According to r²SCAN, orthorhombic LaPdZn$_2$Si in Imm2 has an absolute value of the nuclear quadrupole coupling constant of palladium of 78.0 MHz, a maximum palladium nuclear quadrupole resonance (NQR) frequency of 22.4 MHz, a main component V$_{zz}$ of the EFG tensor at Si of 2.21 ×10²¹ V/m² and a Si-site field-gradient asymmetry parameter of 0.57.

At the r²SCAN+rVV10 level, K4PtAs2 in R-3m shows a splitting between the top valence band and the next same-spin band of 0.18 eV.